Simulation summary

crystal  symmetry  functional  remark  result
Lu2S3  No. 167  r2SCAN meta-GGA  -  unit cell volume (hexagonal axes) 710.4 Å³; number of atoms in the cell 30
AlLiSi2Sr2  No. 72  r2SCAN meta-GGA  -  volume of the conventional unit cell 572.9 Å³; number of formula units Z 4
Bi2FeO6Sc  No. 146  DFT (PBE)  -  volume of the conventional unit cell (hexagonal axes, 30 atoms) 406.6 Å³; volume per atom 13.55 Å³
AgAuTi6  No. 139  r2SCAN meta-GGA  doubtful  unit cell volume 272.0 Å³; number of atoms in the cell 16; volume per atom 17.00 Å³
Ag4Au3Mg2  No. 12  r2SCAN meta-GGA  -  cell volume V (18 atoms) 312.3 Å³
RhRuVZn  No. 216  r2SCAN meta-GGA  -  unit cell volume 211.8 Å³; number of formula units Z 4; volume per atom 13.24 Å³
HfO4Zr  No. 12  MACE-MPA-0+D3(BJ) (machine-learned potential)  -  volume of the unit cell (24 atoms) 346.1 Å³; volume per atom 14.42 Å³
LaYb2N3  P21/m  r2SCAN meta-GGA  -  unit cell volume 183.1 Å³; number of formula units Z 2
ScAlCO  R-3m  SOGGA11  -  unit-cell volume (hexagonal axes) 284.1 Å³; number of atoms in the cell 24
CClP  No. 107  r2SCAN+D3(BJ)  -  volume of the unit cell (Z = 2) 192.8 Å³
Be2O4Si  No. 122  r2SCAN meta-GGA  -  unit cell volume 227.6 Å³; number of formula units Z 4
δ-HfN  -  DFT (PBE)  -  unit cell volume 94.17 Å³; number of formula units Z 4
GeLi3S2  No. 10  r2SCAN meta-GGA  -  unit cell volume (24 atoms) 429.8 Å³
BiSbTe  No. 129  r2SCAN+rVV10  -  volume of the unit cell 201.7 Å³; number of atoms in the cell 6; volume per atom 33.62 Å³
wurtzite BeS  No. 186  DFT (PBE)  -  unit cell volume 58.05 Å³; number of atoms in the cell 4
CaCo3Cu3La3Li2  No. 5  PET-OMat-S (machine-learned potential)  -  volume of the unit cell 489.8 Å³; number of formula units Z 2
NbPZr  No. 62  SevenNet-0 (machine-learned potential)  -  unit cell volume 207.1 Å³; number of formula units Z 4
Cs3S6ScY2  No. 12  r2SCAN+rVV10  -  volume of the unit cell 662.4 Å³; number of atoms in the cell 24
Gd6Ag2Au  P-62m  r2SCAN meta-GGA  -  cell volume 252.7 Å³; number of atoms in the cell 9
Ge2HfO8Si  No. 12  r2SCAN meta-GGA  -  unit-cell volume (Z = 2) 231.3 Å³
Ga6GdO36Y17  No. 8  r2SCAN meta-GGA  -  unit cell volume (120 atoms) 1595 Å³; volume per atom 13.29 Å³
IrSrZn  No. 63  r2SCAN meta-GGA  -  volume of the unit cell (12 atoms) 254.0 Å³
3R-NbSe2  R3m  HSE06+D3(BJ)  -  unit-cell volume (hexagonal axes, Z = 3) 181.9 Å³; volume per atom 20.21 Å³
ZnSnO2  P4/nmm  vdW-DF-cx  -  unit cell volume 115.2 Å³; number of formula units Z 2; volume per atom 14.40 Å³